{"compound": "SrTl(111) [Pm-3m]/CrCl3(0001) [R-3] stack", "method": "r²SCAN+rVV10", "closest atomic contact across the interface [angstrom]": 2.84, "interface dipole barrier [eV]": -2.89}
{"compound": "ZrSi2(010) [Cmcm]/CsPbBr3(100) [Pm-3m] stack", "method": "r²SCAN+rVV10", "closest atomic contact across the interface [angstrom]": 2.68}
{"compound": "Fe2B(001) [I4/mcm]/La2SiO5(100) [P2_1/c] stack", "method": "r²SCAN+rVV10", "closest atomic contact across the interface [angstrom]": 1.44, "interface dipole barrier [eV]": 3.46}
{"compound": "YPd3(110) [Pm-3m]/ZnSiAs2(101) [I-42d] stack", "method": "r²SCAN+rVV10", "closest atomic contact across the interface [angstrom]": 2.36, "interface dipole barrier [eV]": -0.673}
{"compound": "P6/mmm TaB2(10-11) on R3m GeTe(11-20)", "method": "r²SCAN+rVV10", "closest atomic contact across the interface [angstrom]": 2.13, "interface dipole barrier [eV]": -0.23}
{"compound": "SiO2(100) [P4_12_12]/LiF(100) [Fm-3m] stack", "method": "r²SCAN+rVV10", "closest atomic contact across the interface [angstrom]": 1.65}
{"compound": "Im-3m V(110) on Pna21 ZnSiN2(100)", "method": "r²SCAN+rVV10", "closest atomic contact across the interface [angstrom]": 2.00, "interface dipole barrier [eV]": 0.804}
{"compound": "NbGa3(001) [I4/mmm]/SrTiO3(100) [Pm-3m] stack", "method": "r²SCAN+rVV10", "closest atomic contact across the interface [angstrom]": 2.15, "interface dipole barrier [eV]": 0.106}
{"compound": "K(110) [Im-3m]/CaPtO3(110) [Cmcm] stack", "method": "r²SCAN+rVV10", "closest atomic contact across the interface [angstrom]": 2.45, "interface dipole barrier [eV]": -3.42}
{"compound": "Y2C(10-14) [R-3m]/ScBO3(10-14) [R-3c] stack", "method": "r²SCAN+rVV10", "closest atomic contact across the interface [angstrom]": 2.23, "interface dipole barrier [eV]": -0.37}
{"compound": "MoC(11-20) [P-6m2]/AlF3(01-12) [R-3c] stack, fit 2", "method": "r²SCAN+rVV10", "closest atomic contact across the interface [angstrom]": 2.15, "interface dipole barrier [eV]": -1.13}
{"compound": "Fm-3m VN(100) on P4/nmm BiOF(001)", "method": "r²SCAN+rVV10", "closest atomic contact across the interface [angstrom]": 2.15}
{"compound": "SrSn2As2(0001) [R-3m]/BaGeF6(11-20) [R-3m] stack", "method": "r²SCAN+rVV10", "closest atomic contact across the interface [angstrom]": 3.00, "interface dipole barrier [eV]": 0.04}
{"compound": "SiTe2(0001) [P-3m1]/ZnS(111)B [F-43m] stack, fit 3", "method": "r²SCAN+rVV10", "closest atomic contact across the interface [angstrom]": 2.61, "interface dipole barrier [eV]": -0.620}
{"compound": "CuAu3(110) [Pm-3m]/BaTiO3(11-20) [R3m] stack", "method": "r²SCAN+rVV10", "closest atomic contact across the interface [angstrom]": 1.87, "interface dipole barrier [eV]": 0.75}
{"compound": "SrHg(100) [Pm-3m]/CaB2O4(101) [Pbcn] stack", "method": "r²SCAN+rVV10", "closest atomic contact across the interface [angstrom]": 2.41, "interface dipole barrier [eV]": 0.71}
{"compound": "Pa(110) [I4/mmm]/Si3N4(10-10) [P31c] stack", "method": "r²SCAN+rVV10", "closest atomic contact across the interface [angstrom]": 2.14, "interface dipole barrier [eV]": 0.01}
{"compound": "Ta4N5(100) [I4/m]/As2Te3(001) [C2/m] stack", "method": "r²SCAN+rVV10", "closest atomic contact across the interface [angstrom]": 2.61, "interface dipole barrier [eV]": -0.61}
{"compound": "Nb5B6(010) [Cmmm]/GeO2(100) [P4_2/mnm] stack", "method": "r²SCAN+rVV10", "closest atomic contact across the interface [angstrom]": 1.91, "interface dipole barrier [eV]": -1.89}
{"compound": "NbP(103) [I4_1md]/ZrSe3(001) [P2_1/m] stack", "method": "r²SCAN+rVV10", "closest atomic contact across the interface [angstrom]": 2.40, "interface dipole barrier [eV]": -0.0707}
{"compound": "Fm-3m NiSi2(110) on F-43m AlSb(110)", "method": "r²SCAN+rVV10", "closest atomic contact across the interface [angstrom]": 2.44, "interface dipole barrier [eV]": 0.201}
{"compound": "P42/mnm MgSb2O6(001) on P3221 SiO2(10-11), fit 3", "method": "r²SCAN+rVV10", "closest atomic contact across the interface [angstrom]": 1.66}
{"compound": "Ni3B(001) [Pnma]/Ba3P14(010) [P2_1/c] stack", "method": "r²SCAN+rVV10", "closest atomic contact across the interface [angstrom]": 2.05, "interface dipole barrier [eV]": 0.07}
{"compound": "I41md TaP(101) on Pm-3m RbCaF3(100)", "method": "r²SCAN+rVV10", "closest atomic contact across the interface [angstrom]": 2.10, "interface dipole barrier [eV]": 2.63}
{"compound": "LaS(100) [Fm-3m]/BaSrTi2O6(110) [I4mm] [perovskite (100)] stack", "method": "r²SCAN+rVV10", "closest atomic contact across the interface [angstrom]": 2.57, "interface dipole barrier [eV]": -1.99}
{"compound": "Pm-3n W(111) on Fm-3m ZrO2(111)", "method": "r²SCAN+rVV10", "closest atomic contact across the interface [angstrom]": 2.00, "interface dipole barrier [eV]": 0.0724}
{"compound": "Pm-3m CoGa(110) on Pmc21 AlGaN2(100) [wurtzite (11-20)]", "method": "r²SCAN+rVV10", "closest atomic contact across the interface [angstrom]": 2.02, "interface dipole barrier [eV]": 0.16}
{"compound": "Ni(111) [Fm-3m]/Pr2O3(0001) [P-3m1] stack", "method": "r²SCAN+rVV10", "closest atomic contact across the interface [angstrom]": 2.11, "interface dipole barrier [eV]": 1.49}
{"compound": "NbSi2(10-10) [P6_222]/CdSnP2(110) [I-42d] stack", "method": "r²SCAN+rVV10", "closest atomic contact across the interface [angstrom]": 2.27, "interface dipole barrier [eV]": -1.14}
{"compound": "Fm-3m VH2(111) on Fddd Ag2SeO4(001)", "method": "r²SCAN+rVV10", "closest atomic contact across the interface [angstrom]": 2.15, "interface dipole barrier [eV]": -0.86}
{"compound": "Ni(110) [Fm-3m]/Si2CN4(100) [Aea2] stack", "method": "r²SCAN+rVV10", "closest atomic contact across the interface [angstrom]": 1.87, "interface dipole barrier [eV]": -1.08}
{"compound": "Im-3m K(111) on Fm-3m CdF2(111)", "method": "r²SCAN+rVV10", "closest atomic contact across the interface [angstrom]": 2.56, "interface dipole barrier [eV]": -2.02}